zinc-blende magnesium sulfide
functional: DFT-r2SCAN
magnetic moment: 0.00 μB/formula unit

La2CuCoO6 (R-3)
functional: DFT-r2SCAN
magnetic moment: 2.0 μB/formula unit

NaNiTi2F11 (C2/m)
functional: DFT-r2SCAN
remark: another spin order may be lower
magnetic moment: 2.00 μB/formula unit

La2ZnO2 (I4/mmm)
functional: DFT-r2SCAN
magnetic moment: 0.00 μB/formula unit

titanium nitride iodide (TiNI) (P3m1)
functional: r²SCAN+rVV10
magnetic moment: 0.00 μB/formula unit

orthorhombic tungsten dioxide (Pnma)
functional: DFT-HSE06
magnetic moment: 0.00 μB/formula unit

Cs2Ni2CoS4 (Fmmm)
functional: DFT-r2SCAN
remark: another spin order may be lower
magnetic moment: 1.00 μB/formula unit

Ni2Sb (R-3m)
functional: DFT-r2SCAN
magnetic moment: 0.00 μB/formula unit

Sn2GeRuS4 (Cmc21)
functional: DFT-r2SCAN
magnetic moment: 0.00 μB/formula unit

chalcopyrite ZnSiAs2 (I-42d)
functional: r²SCANh
magnetic moment: 0.00 μB/formula unit

HfMoTi2O8 (C222)
functional: DFT-PBEsol
remark: another spin order may be lower
magnetic moment: 1.91 μB/formula unit

CdZnSi2P4 (I-4)
functional: DFT-r2SCAN
magnetic moment: 0.00 μB/formula unit